When Nd4Ti3O12 (R-3) (temperature: 300, mass of: Nd, mass: 247.0) is calculated with Boltzmann equation in the hybrid HSE06, with Nd's mass set to 247, the proportion of lattice thermal conductivity due to interband phonon tunnelling at room temperature (Boltzmann transport, HSE06, modified mass for one element) is 35.06 %, the four-phonon scattering fraction for heat-carrying phonons at room temperature (BTE, HSE06, one element's mass changed) is 24.9 %, the phonon mean free path at 50% cumulative lattice thermal conductivity at room temperature (BTE, HSE06, one element's mass changed) is 5.7 nm, the a-axis phonon thermal conductivity κph at room temperature from HSE06 Boltzmann transport with one element's mass artificially changed is 1.92 W m-1 K-1, the b-axis lattice thermal conductivity κ_lat at room temperature with mass substitution on one element (HSE06, phonon BTE) is 1.92 W m-1 K-1 and the κph parallel to c at room temperature from the Peierls–Boltzmann equation at the HSE06 level, with one element assigned a different mass is 1.77 W m-1 K-1. When Ca3VN3 (Cmcm) (temperature: 300, mass of: V, mass: 181.0) is calculated with Boltzmann equation in the hybrid HSE06, with V's mass set to 181, the proportion of lattice thermal conductivity due to interband phonon tunnelling at room temperature (Boltzmann transport, HSE06, modified mass for one element) is 4.64 %, the four-phonon scattering fraction for heat-carrying phonons at room temperature (BTE, HSE06, one element's mass changed) is 7.9 %, the phonon mean free path at 50% cumulative lattice thermal conductivity at room temperature (BTE, HSE06, one element's mass changed) is 47.7 nm, the a-axis phonon thermal conductivity κph at room temperature from HSE06 Boltzmann transport with one element's mass artificially changed is 5.71 W m-1 K-1, the b-axis lattice thermal conductivity κ_lat at room temperature with mass substitution on one element (HSE06, phonon BTE) is 6.19 W m-1 K-1 and the κph parallel to c at room temperature from the Peierls–Boltzmann equation at the HSE06 level, with one element assigned a different mass is 7.45 W m-1 K-1.